Calculated properties

r2SCAN gives ZrTc (Pm-3m, no. 221) a unit-cell volume (2 atoms) of 35.22 Å³ and a volume per atom of 17.61 Å³.
LDA gives RuIr (P-6m2, no. 187) a unit-cell volume (2 atoms) of 26.95 Å³.